Simulation summary

Pt3TeSe5 in P3m1, #156
functional: HSE06+D3(BJ)
conventional cell volume: 176.8 Å³
number of atoms in the cell: 9

In2CS in I-42d
functional: HSE06 hybrid DFT
conventional cell volume: 329.7 Å³
number of formula units Z: 4
volume per atom: 20.61 Å³

RbCuO2 in Cmcm, #63
functional: r2SCANh
unit cell volume: 308.3 Å³
number of formula units Z: 4
volume per atom: 19.27 Å³

YIn2N3 in Immm, #71
functional: DFT (PBE)
unit cell volume (12 atoms): 163.7 Å³
volume per atom: 13.64 Å³

Pt3TeS2Se3 in Cm
functional: rVV10
cell volume: 392.6 Å³
number of atoms in the cell: 18

SrCo2O4 in P21/m, #11
functional: r2SCAN+U
unit-cell volume (14 atoms): 154.7 Å³

BaCuSeF in P4/nmm, #129
functional: DFT-LDA
unit cell volume: 152.5 Å³
number of atoms in the cell: 8
volume per atom: 19.06 Å³

C22H14N2 in P21/c, #14
functional: BEEF-vdW
unit cell volume (Z = 2): 779.1 Å³